When ditungsten boride (I4/mcm) (partner: MgO(001), face: (0 0 1)) is calculated with DFT-r2SCAN, the work of adhesion to MgO(001) (r2SCAN) is 1.35 J/m2.